Computed values

| Compound | Symmetry | Method | Remark | Result |
|---|---|---|---|---|
| rhombohedral Sc₂MgRh₄Ga | R3̄m | DFT (r2SCAN) | - | average volume of scandium atoms by Bader partitioning 9.6 Å3; average volume of magnesium atoms by Bader partitioning 5.2 Å3; average volume of rhodium atoms by Bader partitioning 21.1 Å3; average volume of gallium atoms by Bader partitioning 12.9 Å3 |
| Ag(110) grown on Li₃NbO₄(100), fit 3 | - | r2SCAN+rVV10 | this method failed a lab check: work of separation | ideal work of separation 0.554 J/m^2 |